Simulation summary

HfTa3 (space group Fm-3m, cubic) / PBEsol / unit cell volume: 294.5 Å³ / number of atoms in the cell: 16 / volume per atom: 18.40 Å³
MnAs2 (space group Pnnm, orthorhombic) / PBEsol / unit cell volume (6 atoms): 91.92 Å³
MgIrAgIn (space group F-43m) / r2SCAN / unit cell volume (Z = 4): 272.2 Å³
Ti3W2NiSi3 (space group Amm2, orthorhombic) / PBE / unit cell volume (Z = 2): 261.9 Å³
BaAl2ZrO6 (space group R32, rhombohedral) / MACE-MPA-0 (machine-learned potential) / unit cell volume (hexagonal axes): 337.3 Å³ / number of atoms in the cell: 30
Hf3Pd4Si4 (space group Immm) / MS-PBEl / unit cell volume: 346.6 Å³ / number of formula units Z: 2
Zr2GaAl5 (space group Pbam, orthorhombic) / r2SCAN / unit cell volume: 271.8 Å³ / number of formula units Z: 2
Cr3NAs (space group I4/mcm) / r2SCAN / unit cell volume (20 atoms): 228.5 Å³
La2ZrS5 (space group Pnma, orthorhombic) / vdW-DF2 / unit cell volume: 769.0 Å³ / number of formula units Z: 4
IrPdCuGa (space group F-43m, cubic) / HSE06 / unit cell volume: 215.9 Å³ / number of atoms in the cell: 16 / volume per atom: 13.49 Å³
TiNb (space group R-3m, rhombohedral) / PBEsol / unit cell volume (hexagonal axes, 6 atoms): 104.0 Å³
YGaSe2 (space group R-3m, rhombohedral) / PBEsol / unit cell volume (hexagonal axes, 12 atoms): 301.8 Å³
Mg4CrSTe4 (space group I-4) / r2SCAN / unit cell volume (Z = 2): 610.1 Å³
cubic TiO2 (space group Fm-3m, cubic) / HSE06 / unit cell volume: 108.6 Å³ / number of formula units Z: 4
NaAuTe2 (space group C2/m, monoclinic) / r²SCAN+rVV10 / unit cell volume (Z = 2): 242.6 Å³
YSc2InN4 (space group I-4m2) / PET-OMAD-S (machine-learned potential) / unit cell volume (16 atoms): 197.4 Å³ / volume per atom: 12.34 Å³